Zr2VSi in I4/mmm was studied in r²SCAN, where its max. atomic moment equals 0.35 Bohr magnetons, its magnetisation μ<sub>0M</sub> equals 0.00 T, its abs(P(E<sub>F</sub>)) equals 0.00 % and its FM stabilisation energy against the most favourable competing order equals -19 meV per magnetic atom.
Ti<sub>6</sub>NiRh intermetallic in No. 139 was studied in r²SCAN, where its (ρλ)_max (worst transport axis) equals 15.6 ×10⁻¹⁶ Ω m².
Within PBEsol with spin–orbit coupling, TiPdPtAu intermetallic in No. 119 is found to have an electron–phonon coupling constant λ of 0.16, a proportion of the total e-ph coupling strength λ carried by the three lowest-lying branches of 26 %, a superconducting transition temperature of 0.00 K, a T<sub>c</sub> (anisotropic) of 0.00 K, a phonon-enhanced Sommerfeld coefficient of 4.1 mJ/(K² mol of formula units) and a D(E<sub>F</sub>) including both spins of 0.38 per eV per atom.
Within r²SCAN, Sc<sub>6</sub>RuZn<sub>5</sub> intermetallic in No. 65 is found to have a mean Bader basin volume V<sub>Bader</sub> of Sc of 11.8 Å^3, a mean Bader basin volume V<sub>Bader</sub> of Ru of 28.4 Å^3 and a mean Bader basin volume V<sub>Bader</sub> of Zn of 23.5 Å^3.
Ruddlesden-Popper Sr2ZrO4 in I4/mmm was studied in HSE06, where its computed bandgap energy equals 4.7 eV.
Within r²SCAN with spin–orbit coupling, Tl3Fe2Cl9 in P-3m1 is found to have a magnetocrystalline anisotropy energy per unit volume of 0.041 MJ/m³ and a magnetic anisotropy energy (MAE) of 0.044 meV per magnetic atom.
the Al (110)/KBr (110) interface, lattice match 3 was studied in r²SCAN+rVV10 (remark: this method failed a lab check: work of separation), where its work of interfacial separation equals 0.289 J m-2.
Pb<sub>4</sub>CdS<sub>4</sub>Se in No. 160 (uniaxial [11-20] strain of +0.75%) was studied in GGA-PBEsol, where its electron effective mass equals 0.14 m_e.
Within r²SCAN, MgTiF6 in R-3 is found to have a lowest optical phonon frequency at Γ (imaginary shown as negative) of 79.37 cm^-1, a κ<sub>l</sub>,avg (300 K) of 4.423 W/mK, a κ<sub>ph</sub>(300 K) perpendicular to the c axis of 4.030 W/mK, a lattice thermal conductivity κ<sub>L</sub> along c at 300 K of 5.208 W/mK and an average κ<sub>L</sub> at 300 K (isotopically pure) of 4.440 W/mK.
Within GGA-PBEsol, the calcium tin telluride Ca<sub>4</sub>SnTe<sub>5</sub> in No. 139 is found to have a lowest optical phonon frequency at Γ (imaginary shown as negative) of 30.27 cm^-1.
C<sub>6</sub>H<sub>2</sub>N<sub>6</sub>O<sub>2</sub> in No. 14 was studied in r²SCAN+rVV10, where its B/G equals 2.37, its longitudinal sound velocity v<sub>L</sub> equals 4.52 km/s, its transverse speed of sound equals 2.35 km/s, its mean acoustic wave velocity equals 2.63 km/s, its Θ<sub>D</sub> equals 361 K and its theoretical minimum κ<sub>L</sub> equals 1.1 W/mK.
The (112) surface of TiRhAs in Pnma was studied in GGA-PBEsol, where its workfunction equals 4.5 eV.
Within r²SCAN with the gap of HSE06, with independent particles, the gold sulfide Au<sub>2</sub>S in No. 224 is found to have a n<sub>max</sub> at 1550 nm of 2.64.
the strontium lanthanum uranium oxide Sr<sub>2</sub>LaUO<sub>6</sub> in No. 14 was studied in r²SCAN+U, where its splitting between the top valence band and the next same-spin band equals 0.00 eV and its E<sub>VBM</sub> − E<sub>VBM</sub>(opposite spin) equals 1.32 eV.
Within r²SCAN, Ta12WO33 in C2 is found to have a hole effective mass along b of 4.1 m_e.
the calcium copper gold nitride Ca<sub>2</sub>CuAuN in No. 11 was studied in r²SCAN, where its ω<sub>p</sub> equals 3.20 eV, its v<sub>F</sub>,rms equals 4.01 ×10⁵ m/s, its ρ·λ equals 25.6 ×10⁻¹⁶ Ω m², its lowest plasma frequency ω<sub>p</sub> equals 1.17 eV, its ħω_p (max) equals 5.11 eV and its product of bulk resistivity and mean free path (ρ<sub>0λ</sub>) along the optimal axis equals 12.2 ×10⁻¹⁶ Ω m².
Within r²SCAN+rVV10 with HSE06 band edges, Re on Mo's site in 2H-MoSe2 in P63/mmc is found to have an E(0/+1) - E<sub>VBM</sub> of 1.04 eV, an E<sub>CBM</sub> - E(0/+1) of 0.35 eV, an E(−1/0) - E<sub>VBM</sub> of 1.34 eV and an E<sub>CBM</sub> - E(−1/0) of 0.05 eV.
Within r²SCAN, Ba2CuAu3As4 in P-4m2 is found to have a V<sub>zz</sub> at the Ba nucleus of -0.86 ×10²¹ V/m², a Ba-site field-gradient asymmetry parameter of 0.41, an absolute value of the nuclear quadrupole coupling constant of barium of 4.89 MHz, a highest nuclear quadrupole resonance frequency of barium of 2.51 MHz, a V<sub>zz</sub> at the Cu nucleus of 0.83 ×10²¹ V/m² and a Cu-site field-gradient asymmetry parameter of 0.00.
Within HSE06 with spin–orbit coupling, holes in the valence band of kalicinite (KHCO<sub>3</sub>) (remark: The holes are so heavy that they may hop rather than move in bands, which the calculation assumes) is found to have a Seebeck coefficient at 300 K and a carrier concentration of 1e+18 cm⁻³ of 713 uV/K, a Seebeck coefficient at 300 K and a carrier concentration of 1e+19 cm⁻³ of 515 uV/K, a Seebeck coefficient at 300 K and a carrier concentration of 1e+20 cm⁻³ of 317 uV/K and a Seebeck coefficient at 300 K and a carrier concentration of 1e+21 cm⁻³ of 129 uV/K.
Within r²SCAN, the zinc silicide Zn<sub>2</sub>Si in No. 225 (biaxial ε<sub>∥</sub> = -2%, (001) plane) is found to have a DOS near E<sub>F</sub> (about ±0.2 eV) of 0.191 states/eV per atom, a mean carrier speed at the Fermi energy of 10.01 10⁵ m/s, a strain energy of 3.533 meV/atom and an average in-plane stress (tensile positive) of -2.153 GPa.
Within r²SCAN, La2Ni4Al5 in Fmmm is found to have an occupation n_5d per La atom of 2.4, a centre of gravity of the occupied La 5d states with respect to the Fermi energy of -2.25 eV, an occupation n_4f per La atom of 0.2, a centre of gravity of the occupied La 4f states with respect to the Fermi energy of -1.64 eV, an occupation n_3d per Ni atom of 8.9 and a centre of gravity of the occupied Ni 3d states with respect to the Fermi energy of -1.85 eV.
the calcium copper germanide CaCu<sub>6</sub>Ge<sub>2</sub> in No. 123 was studied in r²SCAN, where its incompressibility equals 105 GPa.
Within r²SCAN+rVV10, C<sub>14</sub>H<sub>11</sub>BrN<sub>2</sub>O<sub>4</sub> in No. 2 is found to have a computed smallest direct band-gap energy E<sub>g</sub>,dir of 1.82 eV.
Within r²SCAN+rVV10 with HSE06 band edges, F-43m AlP(110) on Ia-3 Gd2O3(110) (remark: 4f levels left out) is found to have a valence band offset ΔE<sub>v</sub> (positive if lower in Gd<sub>2</sub>O<sub>3</sub>) of 2.76 eV and a conduction band offset ΔE<sub>c</sub> (positive if lower in Gd<sub>2</sub>O<sub>3</sub>) of -0.37 eV.